DFT results

SnTe₃O₈ (No. 206)
functional: r²SCAN
electron band mass: 0.91 mₑ

P4₃2₁2 ZnP₂(001)/Fd3̄m Si(100) interface, lattice match 3
functional: r2SCAN+rVV10
ideal work of separation: 1.13 J m⁻²
minimum interfacial distance: 2.28 Å
interfacial dipole energy: -0.743 eV

Cu₂Ti₂O₅ (No. 12)
functional: r²SCAN
calculated band-gap energy: 1.22 eV

C₁₂H₁₂F₄O₈Zn (No. 2)
functional: HSE06
calculated band-gap energy: 4.33 eV

MnSbS₂ (No. 166)
functional: r²SCAN
saturation magnetization: 0.55 T
spin polarisation at the Fermi level: 69 %

Cu₄HgO₅ (No. 87)
functional: HSE06
volume: 10.7 A^3/atom

Sc₄MgPd₃ (No. 123)
functional: r²SCAN
remark: metallic, and in good metals electrons carry most of the heat
K/G: 2.73
longitudinal wave velocity: 4.98 km/s
shear wave velocity: 2.47 km/s
average acoustic velocity: 2.77 km/s
Debye characteristic temperature: 310 K
κL,min: 0.78 W/(m·K)

Rb₂NiF₄ (No. 139)
functional: r2SCAN+U and HSE06
high-frequency dielectric constant ε∞: 2.20
ε_ionic: 3.34
refractive index: 1.48
n_max − n_min: 0.013
below-gap reflectance: 0.038
electronic part of the polarisability (αel): 7.83 Å³ per formula unit